Crystal, Symmetry, Functional, Result
hexagonal NdCuIn, P-62m, DFT (r2SCAN), energy above hull (E_hull) 0.0 meV per atom; total density of states (TDOS) at E_F 0.58 per eV per atom; unrenormalized Sommerfeld coefficient γ_0 4.11 mJ/(mol K²); density 7.96 g/cc
orthorhombic SrAu2Si, Cmcm, DFT (r2SCAN), energy above hull (E_hull) 109 meV per atom; cohesive energy per atom 3.87 eV per atom; total density of states (TDOS) at E_F 0.32 per eV per atom; unrenormalized Sommerfeld coefficient γ_0 3.04 mJ/(mol K²); density 9.79 g/cc; spin-orbit-corrected formation energy per atom -0.561 eV per atom